formula & symmetry & theory & result \\
\hline
VP (10-10) [P6₃/mmc] on Au (100) [Fm-3m] & - & r2SCAN+rVV10 & work of separation 2.19 J/m²; shortest distance across 2.35 Å; contact potential -0.214 eV \\
Ca2MgBiSb & Cmc21 & r2SCAN+rVV10 and r2SCAN & strongest infrared line 149 cm-1; strongest infrared line's intensity 423 km/mol; total infrared intensity 1488 km/mol; highest polar longitudinal frequency 273 cm-1 \\